As2 Cl1 Gd5 O10 [C2/m] | r²SCAN shifted to the HSE06 gap | refractive index at 5° from [001] at a wavelength of 589 nm: 2.03 | refractive index along the b axis at 589 nm: 2.09 | refractive index at 589 nm nearly parallel to a*: 2.10